Calculated properties

Crystal	Symmetry	Functional	Result
HfZr2S5Se	P3m1	rVV10	lowest optical phonon frequency at Γ (imaginary shown as negative) 21.43 cm⁻¹
zinc indium fluoride ZnInF$_{3}$	#63	r2SCAN+rVV10 shifted to the HSE06 gap	direct absorption onset at α = 10 μm⁻¹ 0.61 eV; theoretical maximum power conversion efficiency of a 0.5 μm thick solar cell from direct absorption 18.4 %